{"compound": "ZrNBr", "space_group": "P2_13, cubic", "method": "r2SCAN+rVV10", "density ρ [g/cc]": 6.00, "atomization energy per atom [eV per atom]": 5.64}
{"compound": "thulium iridium hydride Tm2Ir2H3", "space_group": "Im-3m, cubic", "method": "r²SCAN", "density ρ [g/cc]": 13.72, "total density of states (TDOS) at E_F [per eV per atom]": 0.296}